[r2SCAN meta-GGA] Y3Rh9Sn3Ge2 (P-62m, no. 189): resistivity–mean free path product along the worst axis = 87.1 ×10⁻¹⁶ Ω m²
[r2SCAN meta-GGA] Sr2YPtO6 (P21/c, no. 14): shortest Pt–O bond length = 1.98 Å, shortest Y–O bond length = 2.20 Å, shortest Sr–O bond length = 2.55 Å